Simulation summary

Formula, Symmetry, Theory, Result
orthorhombic RbBaPO4, Pnma, DFT-r2SCAN, theoretical Eg^dir 5.98 eV
Ba3PoSe2, P-3m1, DFT-HSE06, theoretical Eg^dir 2.47 eV; theoretical band gap with SOC 1.41 eV; theoretical Eg^dir (with SOC) 2.03 eV